First-principles data

* NaBaAsS3 [P2_1/c]: HSE computed bandgap 2.68 eV
* BaAu2SnSeS3 [P1]: r²SCAN+rVV10 G 11.5 GPa, Young's modulus (Y) 31.1 GPa, Poisson's coefficient ν 0.35, mass per unit volume 6.42 g/cm3, bulk modulus (K) 33.0 GPa, universal elastic anisotropy (AU) 1.5
* Cu3Mo2O9 [P-1], (121) surface, ending in half a plane of O over Cu, from the bulk band edges: r²SCAN E_vac − E_VBM 6.89 eV
* CuBi [P21/c]: DFT-LDA volume 22.2 Å³/atom
* V3Mo3Ge2 [R32]: GGA-PBEsol bulk elastic modulus 233 GPa
* Ir2HfAl [I4/mmm]: r²SCAN C11 346 GPa, C12 196 GPa, C13 164 GPa, C33 393 GPa, C44 117 GPa, C66 176 GPa
* La2N2S [C2/c]: r²SCAN (remark: without LO-TO splitting) ω_max(Γ) 1060 cm⁻¹
* C11H10AuCl4N [P-1]: r²SCAN+rVV10 shifted to the HSE06 gap static index of refraction (electronic only) 1.97, optical permittivity ε_opt 3.87, index of refraction at 589 nm 2.08, optical birefringence (λ → ∞) 0.566, birefringence at 589 nm 0.701, direct absorption onset at α = 1 μm⁻¹ 2.62 eV